compound	symmetry	method	result
NaGeSbO5	C2/c	r²SCAN	unit cell volume 395.2 Å³; number of atoms in the cell 32
Mg₆In₅Ga	C2/m, monoclinic	r²SCAN	unit cell volume 542.9 Å³; number of formula units Z 2